## gadolinium scandium nitride Gd3ScN (space group Pm-3m)
DFT (PBEsol) results
remark: another spin order may be lower
M_tot per f.u.: 22.25 μB